| crystal | symmetry | theory | remark | result |
|---|---|---|---|---|
| LaNiZnGe2 | I-4m2 | PBEsol | - | unit-cell volume 176.9 Å³; number of formula units Z 2; volume per atom 17.69 Å³ |
| K1 Tl1 | #64 | r2SCAN | - | unit-cell volume (48 atoms) 1924 Å³ |
| Ag1 Ga2 Sc3 | #123 | PET-OMat-S (machine-learned potential) | doubtful: it relaxed to a cell whose proportions differ from the given one's by over 8% | unit-cell volume 116.1 Å³; number of formula units Z 1 |
| In3 Ir2 Mg3 Pd1 | #189 | r2SCAN | - | unit-cell volume 159.1 Å³; number of formula units Z 1 |